DFT results

r²SCAN run on ordered Hf0.5Ti0.5As in P63mc, (10-11) slab, outermost layer As, subsurface Ti and As finished: work function = 4.25 eV
r2SCAN+rVV10 run on C11H16O2 in P21 finished: electron mass (along b) = 2.5 m_e, electron mass (at 4° from the normal to the ab plane) = 20 m_e, electron mass (at 4° from a) = 34 m_e